Simulation summary

According to BEEF-vdW, Cs at the Rb position (Cs$_{Rb}$) in cubic perovskite O$_3$RbU (substitution level 1/7) (remark: doubtful) has a net spin magnetisation per cell of 5 Bohr magnetons and a largest local spin magnetic moment μ$_{spin}$ of 1.134 Bohr magnetons.
At the DFT (r2SCAN) level, Cl at the O position (Cl$_{O}$) (6-fold site) in Ba$_2$Lu$_2$O$_5$ [P4/mmm, tetragonal] (substitution level 1/20) (remark: doubtful) shows a net spin magnetisation per cell of 0.111 Bohr magnetons and a largest local spin magnetic moment μ$_{spin}$ of 0.005 Bohr magnetons.
According to r2SCAN+D4, a neutral K-site vacancy (V$_{K}$) in β1-F$_6$K$_2$Th (27 atoms/cell) has a net spin magnetisation per cell of 1 Bohr magnetons and a largest local spin magnetic moment μ$_{spin}$ of 0.173 Bohr magnetons.
At the DFT (r2SCAN) level, a neutral As-site vacancy (V$_{As}$) (site 3 of 3) in As$_3$Ga$_7$P$_2$Sb$_2$ [P1, triclinic] (28 atoms/cell) (remark: doubtful) shows a net spin magnetisation per cell of 0.333 Bohr magnetons and a largest local spin magnetic moment μ$_{spin}$ of 0.085 Bohr magnetons.
At the WC level, Ba at the Rb position (Ba$_{Rb}$) in Cl$_5$NiRb$_2$ [I4mm, tetragonal] (substitution level 1/8) shows a net spin magnetisation per cell of 5 Bohr magnetons and a largest local spin magnetic moment μ$_{spin}$ of 1.082 Bohr magnetons.
At the WC level, Ti at the Mg position (Ti$_{Mg}$) in wurtzite MgTe [P6$_3$mc, hexagonal] (substitution level 1/24) shows a net spin magnetisation per cell of 2 Bohr magnetons and a largest local spin magnetic moment μ$_{spin}$ of 1.767 Bohr magnetons.
At the DFT (r2SCAN) level, a neutral Mn-on-Sr antisite in Sr2MnS2F2 [P-4m2] (28-atom cell) shows a net spin magnetisation per cell of 5 Bohr magnetons and a largest local spin magnetic moment μ$_{spin}$ of 4.600 Bohr magnetons.
At the DFT (r2SCAN) level, Cr substituting for V in V2CS [P63/mmc] (1 in 16) (remark: doubtful) shows a net spin magnetisation per cell of 2.735 Bohr magnetons.
According to DFT (r2SCAN), Ca at the Sn position (Ca$_{Sn}$) in ilmenite CdO$_3$Sn (substitution level 1/8) has a net spin magnetisation per cell of 2 Bohr magnetons and a largest local spin magnetic moment μ$_{spin}$ of 0.191 Bohr magnetons.
At the BEEF-vdW level, Rb at the Ba position (Rb$_{Ba}$) (site 1 of 2) in Ba$_4$GaO$_8$Ta [Cmmm, orthorhombic] (with 12.5% rubidium) shows a net spin magnetisation per cell of 0.999 Bohr magnetons and a largest local spin magnetic moment μ$_{spin}$ of 0.169 Bohr magnetons.
According to OFR2, Nb at the Si position (Nb$_{Si}$) in cubic perovskite O$_3$SiSr (with 25% niobium) has a net spin magnetisation per cell of 1 Bohr magnetons and a largest local spin magnetic moment μ$_{spin}$ of 0.732 Bohr magnetons.
According to LAK, Cd at the Sc position (Cd$_{Sc}$) in Bi$_2$InO$_6$Sc [R3, rhombohedral] (with 25% cadmium) has a net spin magnetisation per cell of 1 Bohr magnetons and a largest local spin magnetic moment μ$_{spin}$ of 0.179 Bohr magnetons.
According to DFT (LDA), a neutral Bi-site vacancy (V$_{Bi}$) in demicheleite-(I) (BiIS) [Pnma, orthorhombic] (24 atoms/cell) has a net spin magnetisation per cell of 0.999 Bohr magnetons and a largest local spin magnetic moment μ$_{spin}$ of 0.335 Bohr magnetons.
According to r2SCAN+rVV10, As at the W position (As$_{W}$) in Ba$_3$O$_9$W$_2$ [R-3c, rhombohedral] (substitution level 1/4) has a net spin magnetisation per cell of 1 Bohr magnetons and a largest local spin magnetic moment μ$_{spin}$ of 0.167 Bohr magnetons.
At the r2SCAN+D4 level, a neutral Te-on-Bi antisite defect (Te$_{Bi}$) in a sheet of BiSiTe$_3$ (30 atoms/cell) shows a net spin magnetisation per cell of 1 Bohr magnetons and a largest local spin magnetic moment μ$_{spin}$ of 0.397 Bohr magnetons.
According to optB88-vdW, a neutral Ca vacancy (site 2 of 2) in Ca4MgS5 [Immm] (30-atom cell) (remark: doubtful) has a net spin magnetisation per cell of 0.452 Bohr magnetons and a largest local spin magnetic moment μ$_{spin}$ of 0.102 Bohr magnetons.